Computed values

Sr2MgWN4 in Pmmn
functional: r2SCAN
field gradient Vzz (Sr): 9.42 ×10²¹ V/m²
field gradient's asymmetry (Sr): 0.79
quadrupole coupling size (Sr): 69.5 MHz
highest NQR line (Sr): 11.0 MHz
field gradient Vzz (Mg): -0.99 ×10²¹ V/m²
field gradient's asymmetry (Mg): 0.31

HfNiCuIn in F-43m, (111) surface, ending in half a plane of In over Ni and, on the other side, ending in half a plane of In over Cu
functional: r2SCAN
mean surface energy: 1.87 J/m²
mean tensile surface stress averaged over directions: 2.1 N/m

V15Al in Pm-3m, neutral missing vanadium atom (site 1 of 4), 32 atoms per supercell
functional: r2SCAN+rVV10
density of states within about 0.4 eV of the Fermi level: 1.354 states/eV per atom

TiO2(B) in C2/m, at 300 K
functional: r2SCAN
median free path (heat carriers): 44 nm
median speed (heat carriers): 3.8 km/s
median lifetime (heat carriers): 8.7 ps

MgCd5STe5 in P3m1
functional: PBEsol+D3(BJ)
calculated widest gap near the Fermi level: 0.761 eV
calculated gap between filled and empty levels: 0.761 eV

FeCo2Pd in P4mm
functional: r2SCAN
remark: doubtful: it relaxed to a cell whose proportions differ from the given one's by over 8%
lowest optical phonon at the zone centre (negative if imaginary): 113.3 cm⁻¹

Rb3TlIn2O6 in C2/m, at 600 K
functional: r2SCAN
median free path (heat carriers): 12 nm
median speed (heat carriers): 2.3 km/s
median lifetime (heat carriers): 4.2 ps

LaCo5 (0 1 1) surface in Imma, terminated by a half layer of Co, with La beneath
functional: r2SCAN
tensile surface stress averaged over directions: 2.0 N/m